{"compound": "Al3Ni2Y", "space_group": "P6/mmm, #191", "method": "r²SCAN", "CIE 1976 lightness": 76, "colour parameter a*": -5, "CIELAB b*": 8, "C*ab": 10}
{"compound": "LaMg4", "space_group": "Immm, #71", "method": "r²SCAN", "CIE 1976 lightness": 88, "colour parameter a*": 1, "CIELAB b*": 1, "C*ab": 2}
{"compound": "IrNbRu2", "space_group": "P4/mmm, #123", "method": "r²SCAN", "CIE 1976 lightness": 82, "colour parameter a*": 0.00, "CIELAB b*": -6, "C*ab": 6}
{"compound": "HfAuSi", "space_group": "Cmcm", "method": "r²SCAN", "CIE 1976 lightness": 78, "colour parameter a*": 1, "CIELAB b*": 1, "C*ab": 1}
{"compound": "CuPtSn2Y", "space_group": "I-4m2, #119", "method": "r²SCAN", "CIE 1976 lightness": 74, "colour parameter a*": 1, "CIELAB b*": 0.00, "C*ab": 1}
{"compound": "Au5LaY4", "space_group": "P4/mmm, #123", "method": "r²SCAN", "CIE 1976 lightness": 74, "colour parameter a*": 0.00, "CIELAB b*": 14, "C*ab": 14}
{"compound": "NNi2Sn2Sr2", "space_group": "C2/m, #12", "method": "r²SCAN", "CIE 1976 lightness": 75, "colour parameter a*": -1, "CIELAB b*": 5, "C*ab": 5}
{"compound": "AuNb2Pt", "space_group": "Cmmm, #65", "method": "r²SCAN", "CIE 1976 lightness": 81, "colour parameter a*": 2, "CIELAB b*": 7, "C*ab": 8}
{"compound": "La2P4Rh3Ti", "space_group": "P-4m2, #115", "method": "r²SCAN", "CIE 1976 lightness": 75, "colour parameter a*": -2, "CIELAB b*": 7, "C*ab": 8}
{"compound": "Al2AuNi3", "space_group": "P4/mmm, #123", "method": "r²SCAN", "CIE 1976 lightness": 79, "colour parameter a*": 0.00, "CIELAB b*": 8, "C*ab": 8}
{"compound": "LaZn", "space_group": "Pnma, #62", "method": "r²SCAN", "CIE 1976 lightness": 85, "colour parameter a*": -4, "CIELAB b*": 5, "C*ab": 6}
{"compound": "Sc6SiAs2S3", "space_group": "C2/m", "method": "r²SCAN", "CIE 1976 lightness": 67, "colour parameter a*": 0.00, "CIELAB b*": 2, "C*ab": 2}
{"compound": "MgCu2-type Ni2Pr", "method": "r²SCAN", "CIE 1976 lightness": 82, "colour parameter a*": -1, "CIELAB b*": -2, "C*ab": 2}
{"compound": "Ag2Au2Zn7", "space_group": "Imm2, #44", "method": "r²SCAN", "CIE 1976 lightness": 86, "colour parameter a*": 0.00, "CIELAB b*": 0.00, "C*ab": 1}
{"compound": "Al2Ba3Pd7", "space_group": "R-3m, #166", "method": "r²SCAN", "CIE 1976 lightness": 76, "colour parameter a*": 1, "CIELAB b*": 0.00, "C*ab": 1}
{"compound": "IrZn7", "space_group": "Fm-3m", "method": "r²SCAN", "CIE 1976 lightness": 80, "colour parameter a*": 5, "CIELAB b*": 0.00, "C*ab": 5}